Simulation summary

* O₁₀Sn₃Ti₂ (space group Cmm2): r²SCAN 3d orbital population per Ti atom (occupied states) 1.9, Ti 3d-band center vs. VBM (occupied states) -3.45 eV, 5s orbital population per Sn atom (occupied states) 0.6, Sn 5s-band center vs. VBM (occupied states) -6.78 eV, 5p orbital population per Sn atom (occupied states) 0.8, Sn 5p-band center vs. VBM (occupied states) -4.22 eV
* O₅PuSb (space group C2/c): r2SCAN+U 6d orbital population per Pu atom (occupied states) 1.4, Pu 6d-band center vs. VBM (occupied states) -3.20 eV, 5f orbital population per Pu atom (occupied states) 4.7, Pu 5f-band center vs. VBM (occupied states) -1.27 eV, 5s orbital population per Sb atom (occupied states) 0.7, Sb 5s-band center vs. VBM (occupied states) -8.17 eV
* InSnSrZn₂ (space group I4mm): r²SCAN 3d orbital population per Zn atom (occupied states) 10, DOS-weighted average of E − E_F over occupied Zn 3d states -7.63 eV, 5s orbital population per In atom (occupied states) 1.5, DOS-weighted average of E − E_F over occupied In 5s states -5.96 eV, 5p orbital population per In atom (occupied states) 3.1, DOS-weighted average of E − E_F over occupied In 5p states -2.55 eV
* Np2ONS (space group P3m1): r²SCAN 6d orbital population per Np atom (occupied states) 1.5, Np 6d-band center vs. VBM (occupied states) -4.24 eV, 5f orbital population per Np atom (occupied states) 4.0, Np 5f-band center vs. VBM (occupied states) -0.88 eV, 2p orbital population per O atom (occupied states) 4.6, O 2p-band center vs. VBM (occupied states) -5.08 eV
* CuGa4Al (space group I4/mcm): r²SCAN 3d orbital population per Cu atom (occupied states) 9.6, DOS-weighted average of E − E_F over occupied Cu 3d states -4.29 eV, 4s orbital population per Ga atom (occupied states) 1.2, DOS-weighted average of E − E_F over occupied Ga 4s states -5.98 eV, 4p orbital population per Ga atom (occupied states) 2.0, DOS-weighted average of E − E_F over occupied Ga 4p states -4.29 eV
* NaLi2In6 (space group Immm): r²SCAN 5s orbital population per In atom (occupied states) 1.1, DOS-weighted average of E − E_F over occupied In 5s states -5.76 eV, 5p orbital population per In atom (occupied states) 2.2, DOS-weighted average of E − E_F over occupied In 5p states -2.76 eV
* NpRb₄S₈Y₃ (space group R3̄m): r2SCAN+rVV10 3p orbital population per S atom (occupied states) 4.9, S 3p-band center vs. VBM (occupied states) -3.06 eV
* B₂CuRu₅Ta₂ (space group P4/mbm): r²SCAN 5d orbital population per Ta atom (occupied states) 3.7, DOS-weighted average of E − E_F over occupied Ta 5d states -3.15 eV, 4d orbital population per Ru atom (occupied states) 7.3, DOS-weighted average of E − E_F over occupied Ru 4d states -3.05 eV, 3d orbital population per Cu atom (occupied states) 9.6, DOS-weighted average of E − E_F over occupied Cu 3d states -3.03 eV
* Bi₂Cs₃F₉ (space group P321): r²SCAN 2p orbital population per F atom (occupied states) 5.7, F 2p-band center vs. VBM (occupied states) -2.89 eV
* RuSc₃Zn₂ (space group P4/mmm): r²SCAN 3d orbital population per Sc atom (occupied states) 2.0, DOS-weighted average of E − E_F over occupied Sc 3d states -1.70 eV, 4d orbital population per Ru atom (occupied states) 7.5, DOS-weighted average of E − E_F over occupied Ru 4d states -2.02 eV, 3d orbital population per Zn atom (occupied states) 9.9, DOS-weighted average of E − E_F over occupied Zn 3d states -7.22 eV
* Hf6BBi2 (space group P-62m): r²SCAN 6p orbital population per Bi atom (occupied states) 3.5, DOS-weighted average of E − E_F over occupied Bi 6p states -4.08 eV
* C₁₄H₁₈BrF₂NO₃ (space group P2₁): r2SCAN+rVV10 2p orbital population per C atom (occupied states) 2.7, C 2p-band center vs. VBM (occupied states) -4.69 eV, 1s orbital population per H atom (occupied states) 0.7, H 1s-band center vs. VBM (occupied states) -5.01 eV, 2p orbital population per O atom (occupied states) 4.5, O 2p-band center vs. VBM (occupied states) -3.42 eV
* Sr2PdCu4Ge3 (space group P-4m2): r²SCAN 4p orbital population per Ge atom (occupied states) 3.5, DOS-weighted average of E − E_F over occupied Ge 4p states -2.68 eV
* Ni₂Sc₂Zn (space group Immm): r²SCAN 3d orbital population per Sc atom (occupied states) 2.0, DOS-weighted average of E − E_F over occupied Sc 3d states -2.03 eV, 3d orbital population per Ni atom (occupied states) 8.9, DOS-weighted average of E − E_F over occupied Ni 3d states -2.17 eV, 3d orbital population per Zn atom (occupied states) 9.9, DOS-weighted average of E − E_F over occupied Zn 3d states -7.30 eV
* AgSc₃Zn₈ (space group P3m1): r²SCAN 3d orbital population per Sc atom (occupied states) 2.2, DOS-weighted average of E − E_F over occupied Sc 3d states -1.69 eV, 4d orbital population per Ag atom (occupied states) 9.8, DOS-weighted average of E − E_F over occupied Ag 4d states -5.18 eV, 3d orbital population per Zn atom (occupied states) 10, DOS-weighted average of E − E_F over occupied Zn 3d states -7.64 eV
* CeCl₆Fr₂Rb (space group Fm3̄m): r2SCAN+U 4p orbital population per Rb atom (occupied states) 6.0, Rb 4p-band center vs. VBM (occupied states) -10.36 eV, 5d orbital population per Ce atom (occupied states) 1.6, 4f orbital population per Ce atom (occupied states) 1.2, Ce 4f-band center vs. VBM (occupied states) -0.27 eV, 3p orbital population per Cl atom (occupied states) 5.6
* PTe₂Y₄Zn (space group P2/m): r2SCAN+rVV10 4d orbital population per Y atom (occupied states) 2.2, 3d orbital population per Zn atom (occupied states) 9.9, DOS-weighted average of E − E_F over occupied Zn 3d states -7.16 eV, 3p orbital population per P atom (occupied states) 4.0, DOS-weighted average of E − E_F over occupied P 3p states -2.99 eV, 5s orbital population per Te atom (occupied states) 1.6
* AlZr₅ (space group Cm): r²SCAN 4d orbital population per Zr atom (occupied states) 3.1, DOS-weighted average of E − E_F over occupied Zr 4d states -1.50 eV, 3p orbital population per Al atom (occupied states) 2.3, DOS-weighted average of E − E_F over occupied Al 3p states -2.36 eV
* As₂BaGa₂ (space group P2/m): r2SCAN+rVV10 5p orbital population per Ba atom (occupied states) 6.0, Ba 5p-band center vs. VBM (occupied states) -14.21 eV, 4s orbital population per Ga atom (occupied states) 1.1, Ga 4s-band center vs. VBM (occupied states) -7.05 eV, 4p orbital population per Ga atom (occupied states) 1.9, 4s orbital population per As atom (occupied states) 1.6
* AsNiS (space group P2₁/c): r²SCAN 3d orbital population per Ni atom (occupied states) 8.7, DOS-weighted average of E − E_F over occupied Ni 3d states -2.78 eV, 4s orbital population per As atom (occupied states) 1.8, DOS-weighted average of E − E_F over occupied As 4s states -11.33 eV, 4p orbital population per As atom (occupied states) 3.3, DOS-weighted average of E − E_F over occupied As 4p states -4.33 eV
* CoGa₃ (space group Cmcm): r²SCAN 3d orbital population per Co atom (occupied states) 8.0, DOS-weighted average of E − E_F over occupied Co 3d states -2.01 eV, 4s orbital population per Ga atom (occupied states) 1.1, DOS-weighted average of E − E_F over occupied Ga 4s states -6.31 eV, 4p orbital population per Ga atom (occupied states) 2.1, DOS-weighted average of E − E_F over occupied Ga 4p states -4.46 eV
* Ba₆BiI₃Po₂ (space group C2/m): r2SCAN+rVV10 6p orbital population per Po atom (occupied states) 5.4, DOS-weighted average of E − E_F over occupied Po 6p states -3.39 eV, 5p orbital population per I atom (occupied states) 5.7, DOS-weighted average of E − E_F over occupied I 5p states -5.56 eV
* CaGa₁₂Pt₆ (space group R3̄m): r²SCAN 5d orbital population per Pt atom (occupied states) 8.9, DOS-weighted average of E − E_F over occupied Pt 5d states -4.16 eV, 4s orbital population per Ga atom (occupied states) 1.1, DOS-weighted average of E − E_F over occupied Ga 4s states -7.05 eV, 4p orbital population per Ga atom (occupied states) 2.2, DOS-weighted average of E − E_F over occupied Ga 4p states -4.27 eV
* C₁₀H₉N₃O₂ (space group P2₁): r2SCAN+rVV10 2p orbital population per C atom (occupied states) 2.7, C 2p-band center vs. VBM (occupied states) -4.42 eV, 1s orbital population per H atom (occupied states) 0.7, H 1s-band center vs. VBM (occupied states) -5.57 eV, 2p orbital population per O atom (occupied states) 4.7, O 2p-band center vs. VBM (occupied states) -3.12 eV
* K2BaMo2O8 (space group R-3m): r²SCAN 2p orbital population per O atom (occupied states) 4.9, O 2p-band center vs. VBM (occupied states) -1.39 eV
* Ti3Ag2In3 (space group Immm): r²SCAN 3d orbital population per Ti atom (occupied states) 2.9, DOS-weighted average of E − E_F over occupied Ti 3d states -1.34 eV, 4d orbital population per Ag atom (occupied states) 9.8, DOS-weighted average of E − E_F over occupied Ag 4d states -5.50 eV, 5s orbital population per In atom (occupied states) 1.1, DOS-weighted average of E − E_F over occupied In 5s states -6.39 eV
* La₂Pt₉Y (space group R3̄m): r²SCAN 5d orbital population per Pt atom (occupied states) 8.9, DOS-weighted average of E − E_F over occupied Pt 5d states -3.43 eV
* O₇P₂Tl₄ (space group C2/c): r²SCAN 2p orbital population per O atom (occupied states) 5.0, O 2p-band center vs. VBM (occupied states) -2.87 eV
* La2PtGa7 (space group P-4m2): r²SCAN 5d orbital population per La atom (occupied states) 2.1, DOS-weighted average of E − E_F over occupied La 5d states -2.60 eV, 4f orbital population per La atom (occupied states) 0.2, DOS-weighted average of E − E_F over occupied La 4f states -1.68 eV, 5d orbital population per Pt atom (occupied states) 9.0, DOS-weighted average of E − E_F over occupied Pt 5d states -3.36 eV
* RhIrZnSi (space group F-43m): r²SCAN 4d orbital population per Rh atom (occupied states) 8.6, DOS-weighted average of E − E_F over occupied Rh 4d states -3.67 eV, 5d orbital population per Ir atom (occupied states) 8.3, DOS-weighted average of E − E_F over occupied Ir 5d states -3.95 eV, 3d orbital population per Zn atom (occupied states) 10, DOS-weighted average of E − E_F over occupied Zn 3d states -8.21 eV
* HoIrSi (space group Pnma): r²SCAN 5d orbital population per Ho atom (occupied states) 2.2, DOS-weighted average of E − E_F over occupied Ho 5d states -2.95 eV, 5d orbital population per Ir atom (occupied states) 8.0, DOS-weighted average of E − E_F over occupied Ir 5d states -3.25 eV, 3p orbital population per Si atom (occupied states) 2.9, DOS-weighted average of E − E_F over occupied Si 3p states -3.76 eV
* Al₉Ba₃Pd₂ (space group Immm): r²SCAN 5p orbital population per Ba atom (occupied states) 5.9, DOS-weighted average of E − E_F over occupied Ba 5p states -13.69 eV, 4d orbital population per Pd atom (occupied states) 9.4, DOS-weighted average of E − E_F over occupied Pd 4d states -3.68 eV, 3p orbital population per Al atom (occupied states) 2.4, DOS-weighted average of E − E_F over occupied Al 3p states -2.81 eV